Compound, Space group, Theory, Conventional cell volume (80 atoms) [Å³], Volume per atom [Å³]
Sn₂W₃, P3̄m1, r2SCAN, 1846, 23.08